{"formula": "hexagonal NaHg₂O₂I", "sg": "P6₂22, No. 180", "xc": "r²SCAN", "magnetic moment [μB per formula unit]": 0.00}
{"formula": "Tl3InTiGeO10", "sg": "Pmc21", "xc": "HSE", "magnetic moment [μB per formula unit]": 0.00}
{"formula": "Rb2LiCrI6", "sg": "P-3m1", "xc": "r²SCAN", "magnetic moment [μB per formula unit]": 0.00}
{"formula": "trigonal KCu₂ScB₂S₆", "sg": "P-3, No. 147", "xc": "HSEsol", "magnetic moment [μB per formula unit]": 0.00}
{"formula": "tetragonal FeCoPt", "sg": "I4mm, No. 107", "xc": "MS0", "magnetic moment [μB per formula unit]": 5.17}
{"formula": "monoclinic Fe₄CoMn", "sg": "Pm, No. 6", "xc": "GGA-PBEsol", "remark": "another spin order may be lower", "magnetic moment [μB per formula unit]": 11.64}
{"formula": "hexagonal Ni₈AgAu₃", "sg": "P-6m2, No. 187", "xc": "GGA-PBEsol", "remark": "another spin order may be lower", "magnetic moment [μB per formula unit]": 3.36}
{"formula": "cubic HoPt₃", "sg": "Pm-3m, No. 221", "xc": "r²SCAN", "remark": "4f moments left out", "magnetic moment [μB per formula unit]": 0.00}
{"formula": "monoclinic Ca₂Ge₂As₃P", "sg": "C2, No. 5", "xc": "r2SCANh", "magnetic moment [μB per formula unit]": 0.00}
{"formula": "orthorhombic MnPd₅", "sg": "Cmmm, No. 65", "xc": "GGA-PBEsol", "magnetic moment [μB per formula unit]": 4.86}
{"formula": "orthorhombic CrAlSe₃", "sg": "Cmc2₁, No. 36", "xc": "HSE12s", "magnetic moment [μB per formula unit]": 3.0}
{"formula": "LaCo3Ni2", "sg": "P6/mmm", "xc": "r²SCAN", "remark": "the magnetic order is undecided", "magnetic moment [μB per formula unit]": 5.08}
{"formula": "1T-SnSe2", "sg": "P-3m1", "xc": "r2SCAN+rVV10", "magnetic moment [μB per formula unit]": 0.00}
{"formula": "triclinic Rb₄Fe₁₀O₁₇", "sg": "P-1, No. 2", "xc": "r²SCAN", "remark": "the magnetic order is undecided", "magnetic moment [μB per formula unit]": 4.73}
{"formula": "NaHg2", "sg": "P6/mmm", "xc": "r²SCAN", "magnetic moment [μB per formula unit]": 0.00}
{"formula": "YbRu2SiP", "sg": "I4mm", "xc": "r²SCAN", "remark": "the magnetic order is undecided", "magnetic moment [μB per formula unit]": 0.28}